{"compound": "AuLa4GeN", "space_group": "#63", "method": "DFT (r2SCAN)", "real permittivity ε′ at 633 nm": 1.1, "imaginary part of the dielectric function at 633 nm": 15}
{"compound": "Ba2Mg3F10", "space_group": "C2/m", "system": "Ba vacancy, site 4i at 0.11 0 0.72", "method": "r2SCAN with HSE06 band edges", "remark": "further charges may be stable", "full width at half maximum of the emission band at room temperature for electron capture at charge -1 [eV]": 0.81}
{"compound": "pyrochlore Re2Cd2O7", "method": "DFT (r2SCAN)", "Im ε_inter at ħω = 3 eV": 1.9, "Im ε_inter at ħω = 5 eV": 4.9}
{"compound": "PrFeGe3 (praseodymium iron germanide)", "space_group": "#107", "method": "DFT (r2SCAN)", "real permittivity ε′ at 633 nm": 5.5, "imaginary part of the dielectric function at 633 nm": 27}
{"compound": "intermetallic Sc2RhAg", "space_group": "#123", "method": "DFT (r2SCAN)", "C11 [GPa]": 132, "C12 [GPa]": 107, "C13 [GPa]": 97.3, "C33 [GPa]": 124, "C44 [GPa]": 44.8, "C66 [GPa]": 38.1}
{"compound": "Nb4Fe2C (niobium iron carbide)", "space_group": "#227", "method": "DFT (r2SCAN)", "mean Bader charge on niobium atoms [e]": 0.83, "mean Bader charge on iron atoms [e]": -0.69, "mean Bader charge on carbon atoms [e]": -1.95}
{"compound": "Pt2GeS6", "space_group": "P-31m", "method": "r2SCAN+rVV10", "ρ_calc [g/cm³]": 6.18, "E_compound − E_competing phases [meV/atom]": -28, "cohesive energy (E_coh) [eV per atom]": 4.32}
{"compound": "BeAg2I4 (beryllium silver iodide)", "space_group": "#121", "method": "DFT (r2SCAN)", "effective mass of electrons [m0]": 0.26}
{"compound": "Zr2ON2", "space_group": "#1", "method": "DFT (r2SCAN)", "C45 [GPa]": 6.2, "C46 [GPa]": -0.4, "C56 [GPa]": -0.5}
{"compound": "intermetallic Nb6IrPt", "space_group": "#200", "method": "TASK", "calculated electronic band gap [eV]": 0.00}
{"compound": "TbHo3S6 (terbium holmium sulfide)", "space_group": "#11", "system": "Zr at the Ho position (Zr_{Ho}), Wyckoff position 2e at (0.16, 0.25, 0.58)", "method": "r2SCAN with HSE06 band edges", "remark": "4f levels left out", "(+/0) thermodynamic transition level above the valence band edge [eV]": 1.86, "(+/0) thermodynamic transition level below the conduction band edge [eV]": 0.04}
{"compound": "ordered In0.25Ga0.75As0.25Sb0.75", "space_group": "#8", "method": "PET-MAD-S 1.6 (machine-learned potential)", "lowest optical phonon frequency at Γ (imaginary shown as negative) [1/cm]": 28.60}
{"compound": "barium hexaselenohypodiphosphate (Ba2P2Se6)", "space_group": "#14", "method": "r2SCAN+rVV10", "E above hull [meV/atom]": 0.0, "cohesive energy (E_coh) [eV per atom]": 3.99, "ρ_calc [g/cm³]": 4.70}
{"compound": "YGe", "space_group": "I41/amd", "method": "DFT (r2SCAN)", "CIELAB lightness L*": 74, "CIELAB a*": -2, "CIELAB b*": 0.00, "CIELAB chroma C*": 2}
{"compound": "neodymium cuprate (Nd2CuO4)", "space_group": "#64", "method": "DFT (r2SCAN)", "antiferromagnetic ordering temperature in the absence of 4f moments [K]": 242, "TMF (4f moments excluded) [K]": 449, "Weiss temperature neglecting the 4f magnetic moments [K]": -207, "magnon band width [meV]": 460, "speed of the fastest magnons [km s⁻¹]": 160}
{"compound": "intermetallic SrNi4Cu8", "space_group": "#139", "method": "r2SCAN with the coupling to phonons", "r2SCAN electronic specific heat coefficient γ, including any spin-orbit correction [mJ/(mol K²)]": 18.71}